Formula & Symmetry & Case & Method & Remark & Intrinsic resistivity at 300 K [μΩ cm] \\
\hline
IrCu4Al3 & P3m1 & - & DFT-PBEsol & - & 15.9 \\
RuPdNi$_{2}$Si$_{2}$ & P4mm, #99 & - & DFT-PBEsol & - & 47.6 \\
AuPd$_{3}$In$_{2}$ & Amm2, #38 & - & DFT-PBEsol & - & 9.5 \\
Zr$_{2}$AgAl$_{2}$ & P4/mbm, #127 & - & DFT-PBEsol & - & 49.2 \\
Ti3ZrRu4 & Pmmm & - & DFT-PBEsol & - & 6.3 \\
ScZrRuCu & F-43m & - & DFT-PBEsol & - & 22.0 \\
ScTiB$_{4}$ & P6/mmm, #191 & - & DFT-PBEsol & doubtful: two programs disagree under PBEsol & 6.5 \\
LaNiSi$_{2}$ & R3m, #160 & in the SrNiSi$_{2}$ lattice & DFT-r2SCAN & - & 36.2 \\
TaNbV$_{4}$ & F$\bar{4}$3m, #216 & - & DFT-r2SCAN & doubtful & 115.7 \\
Ti$_{3}$W$_{2}$Ru & P4/mmm, #123 & - & DFT-PBEsol & - & 19.7 \\
V2AgCu & P4mm & - & DFT-r2SCAN & - & 62.2 \\
Sc$_{3}$CuRh$_{2}$Ga$_{3}$ & P$\bar{6}$2m, #189 & - & DFT-PBEsol & - & 37.2 \\